Task: estimate the r2SCAN+rVV10 result for Rb2PdTe2 (space group Immm).
Answer: electron effective mass me* along the a direction 0.31 m_e, electron effective mass along b 0.39 m_e and electron mass parallel to the c-axis 7.4 m_e

Task: estimate the DFT-r2SCAN result for RbGaHf2O6 (space group P4/mmm).
Answer: calculated energy band gap 2.19 eV

Q: What does DFT-r2SCAN give for Ag2ZnSbS4 (space group I-4)?
A: The EFG asymmetry parameter η at the S site is 0.37, the unsigned quadrupole coupling constant (QCC) of S is 17.7 MHz and the maximum sulfur nuclear quadrupole resonance (NQR) frequency is 9.03 MHz.

Task: estimate the PET-OMAD-S (machine-learned potential) result for ZrNbRe2 (space group P4/mmm).
Answer: atomic volume 16.6 Å3/atom

Task: estimate the DFT-r2SCAN result for UPuFeRu (space group F-43m).
Answer: density of states at the Fermi energy including spin-orbit interaction 1.06 per eV per atom

Q: What does DFT-r2SCAN give for Li3Au3H4F2 (space group Cm) (remark: doubtful: the cell and its end members may not have kept one structure)?
A: The energy of mixing ΔE_mix (reference states: LiAuH2 and LiAuF2, both in space group R-3m) is -61.12 meV per atom.

Q: What does DFT-r2SCAN give for Zr6ZnGa (space group P4/mmm)?
A: The atomic volume is 20.5 Å3/atom.

Task: estimate the rVV10 result for ordered Sn0.5Ge0.5PbSe4 (space group P2/m).
Answer: atomic volume 29.5 Å3/atom